With hybrid DFT (HSE06), we obtain for ZnBe4Se5 (space group Imm2) a calculated band gap of 3.33 eV.

Experiment gives Ag2 S1 (acanthite, P21/c) a formation enthalpy of -32.6 kJ/mol (298.15 K). With hybrid DFT (HSE06), we obtain for orthorhombic Ag2 S1 (space group Cmcm) a formation enthalpy of -0.15 eV/atom.

Calculations on rhombohedral Cs2 F6 Ir1 Na1 (space group R3̄m) with DFT (r2SCAN) yield an optical dielectric constant calculated with r2SCAN of 2.46.

With DFT (r2SCAN), we obtain for hexagonal Li1 N2 W1 (space group P6₃/mmc) (nonmagnetic calculation) a ρ_calc of 9.46 g/cm3, a cohesive energy of 5.47 eV/atom and a density of states at the Fermi energy of 0.67 per eV per atom.

In the lab, Mn2 S4 Sn1 (tetragonal) shows a density of 4.15 g/cm³ (calculated from X-ray cell). With r2SCAN+rVV10, we obtain for orthorhombic Mn2 S4 Sn1 (space group Cmmm) a ρ_calc of 4.28 g/cm3, a signed distance to the hull of all other phases (positive above) of 2 meV per atom and a cohesive energy of 4.09 eV/atom.

With r2SCAN+D4, we obtain for orthorhombic C₅H₈N₂Cl₂ (space group Cmcm) a cell volume per atom of 11.0 Å3/atom.

Calculations on wurtzite MgS with DFT-PBEsol yield a CBM effective mass of 0.26 m₀.

In the lab, RuSe2 (Pa-3) shows an optical gap of 1.0 eV (298 K). With hybrid DFT (HSE06), we obtain for pyrite-type RuSe₂ a calculated band gap of 1.23 eV.

With DFT (r2SCAN), we obtain for ZrMn2Fe4Ga6 (space group Immm) a ρ_calc of 7.70 g/cm3, a signed distance to the hull of all other phases (positive above) of 17 meV per atom, a cohesive energy of 3.95 eV/atom and a density of states at the Fermi energy of 0.42 per eV per atom.

Calculations on trigonal Al1 O8 Rb1 S2 (space group P3̄m1) with DFT (r2SCAN) yield a ρ_calc of 2.93 g/cm3, a signed distance to the hull of all other phases (positive above) of 34 meV per atom and a cohesive energy of 4.78 eV/atom.

With PET-OMat-S (machine-learned potential), we obtain for rhombohedral ordered Sc₀.₅Al₀.₅N (space group R3̄m) a cell volume per atom of 10.0 Å3/atom.

Calculations on orthorhombic Ac1 La2 Np1 O8 (space group Cmcm) with DFT (r2SCAN) yield a ρ_calc of 7.84 g/cm3, a signed distance to the hull of all other phases (positive above) of 6 meV per atom and a cohesive energy of 6.64 eV/atom.

Calculations on orthorhombic La2 S5 Sn1 (space group Pbam) with DFT (r2SCAN) yield a cell volume per atom of 22.8 Å3/atom.

With DFT-PBEsol, we obtain for tetragonal LaC₂ an average DOS within approximately ±0.2 eV of the Fermi level of 0.335 states/eV per atom, a Fermi-surface average of v_F of 7.360 10⁵ m/s, a directionally averaged bare plasma frequency of 5.785 eV, an intraband plasma frequency ω_p (E ∥ ab) of 5.363 eV, an unscreened plasma frequency along c of 6.547 eV and a direction-averaged ρλ of 12.18 10⁻¹⁶ Ω m².

With DFT-PBE, we obtain for monoclinic Ag1 Al1 Te2 (space group Pm) an average DOS within approximately ±0.4 eV of the Fermi level of 0.453 states/eV per atom.

With r2SCAN+rVV10, we obtain for orthorhombic Al1 F4 Na1 (space group Cmcm) a total magnetic moment per atom of 0.00 μ_B/atom.